{"formula": "Rh4Si3P", "sg": "Pm", "xc": "r2SCAN", "electric field gradient V_zz at P [×10²¹ V/m²]": -4.46, "electric field gradient asymmetry η at the phosphorus nucleus": 0.30}